Calculated properties

crystal  space group  case  functional  result
K3Zn2Cl2F5  I4/mmm, tetragonal  -  r2SCAN shifted to the HSE06 gap  refractive index perpendicular to the c axis at 589 nm 1.57; n (E ∥ c, λ = 589 nm) 1.61
Mn(CO3)2 (manganese(IV) carbonate)  P21/c, monoclinic  at 300 K  r2SCAN+U  percentage ratio of third-order to harmonic forces under classical thermal sampling 13; percentage contribution of four-phonon processes to the scattering of heat-carrying phonons 21; wave-like tunneling share of κL in percent 3